crystal  symmetry  functional  result
tetragonal InIr2Fe4Si  P-4m2  r²SCAN  EFG V_zz (In) -0.61 ×10²¹ V/m²; In quadrupolar asymmetry parameter η_Q 0.00; unsigned quadrupole coupling constant (QCC) of In 11.5 MHz; highest pure quadrupole resonance frequency of indium 1.91 MHz; Si quadrupolar asymmetry parameter η_Q 0.00
monoclinic SnCs2Se4  C2/m  r2SCAN+rVV10  EFG V_zz (Sn) -14.0 ×10²¹ V/m²; Sn quadrupolar asymmetry parameter η_Q 0.31
rhombohedral Mn2AgCsI8  R-3  r2SCAN+U+rVV10  EFG V_zz (Cs) 1.68 ×10²¹ V/m²; Cs quadrupolar asymmetry parameter η_Q 0.00; unsigned quadrupole coupling constant (QCC) of Cs 0.140 MHz; highest pure quadrupole resonance frequency of cesium 0.030 MHz; EFG V_zz (Ag) -0.61 ×10²¹ V/m²; Ag quadrupolar asymmetry parameter η_Q 0.00
orthorhombic Zn2CuNi  Cmmm  r²SCAN  EFG V_zz (Ni) 1.24 ×10²¹ V/m²; Ni quadrupolar asymmetry parameter η_Q 0.17; unsigned quadrupole coupling constant (QCC) of Ni 4.85 MHz; highest pure quadrupole resonance frequency of nickel 2.44 MHz; EFG V_zz (Cu) -2.35 ×10²¹ V/m²; Cu quadrupolar asymmetry parameter η_Q 0.46